GeSi3C (R3m) was studied in r²SCAN, where its electronic density of states near the Fermi level (within about 0.4 eV) equals 0.089 states/eV per atom. Within r2SCANh, MoNb2O8 (P1) is found to have an enthalpy of formation of -2.6 eV/atom. Within r²SCAN, IrCaAs (P2_13) is found to have an iridium 5d occupation number per atom of 8.3, a centre of gravity of the occupied Ir 5d states with respect to the Fermi energy of -2.59 eV, an arsenic 4s occupation number per atom of 1.7, a centre of gravity of the occupied As 4s states with respect to the Fermi energy of -11.99 eV, an arsenic 4p occupation number per atom of 3.9 and a centre of gravity of the occupied As 4p states with respect to the Fermi energy of -4.18 eV. a-Al2O3 covered by AgSi was studied in r²SCAN (remark: a learned potential made the glass), where its vacuum work function of the separated metal slab equals 4.36 eV and its unrelaxed interfacial separation energy per unit area equals 0.993 J/m^2. Within GGA-PBEsol, chalcopyrite CuBS2 (-0.5% uniaxial strain along [110]) is found to have an energy difference ΔE with respect to the unstrained lattice of 0.209 meV per atom and a uniaxial stress (+ tensile, − compressive) of -0.977 GPa. Within r2SCAN+rVV10, Fm-3m Al(110) on C2/m BiS2(110) (remark: this method failed a lab check: work of separation) is found to have a separation work of 1.20 J/m^2. Within rVV10, PdS2Cl6 (P-1) (at 4 GPa) is found to have a wavenumber of the lowest-lying optical phonon at the Brillouin zone centre (negative if imaginary) of 67.70 cm-1. Within r²SCAN, ordered Mg0.5Zn0.5SnAs2 (I-4) is found to have a wavenumber of the lowest-lying optical phonon at the Brillouin zone centre (negative if imaginary) of 65.30 cm-1, a mean κ_lat (T = 300 K) of 12.51 W/m·K, a lattice thermal conductivity perpendicular to the c axis at 300 K of 12.18 W/m·K and a mean phonon thermal conductivity κph at 300 K, excluding phonon-isotope scattering of 12.82 W/m·K. Within r²SCAN, Al3Ag5 (C2/m) is found to have an EPC constant λ of 0.28, a share of the total EPC constant due to the three lowest-frequency phonon branches of 25 %, a Tc of 0.00 K, a superconducting Tc from anisotropic theory of 0.00 K, a Sommerfeld constant γ including the electron-phonon factor (1 + λ) of 5.7 mJ/(K² mol of formula units) and a N(EF) for both spins of 0.24 per eV per atom. rubidium chloride (100) [Fm-3m] deposited on SiC2N4(100) [Pn-3m] was studied in r2SCAN+rVV10, where its separation work equals 0.690 J/m^2, its shortest film–substrate distance equals 2.15 Å and its dipole-induced potential shift at the interface equals -2.73 eV. arsenic(0001) [R-3m] deposited on aluminum phosphide (110) [F-43m] was studied in r2SCAN+rVV10 (remark: this method failed a lab check: work of separation), where its separation work equals 0.306 J/m^2. ScBrI2 (C2/m) (at 6 GPa) was studied in DFT-LDA, where its wavenumber of the lowest-lying optical phonon at the Brillouin zone centre (negative if imaginary) equals 40.57 cm-1.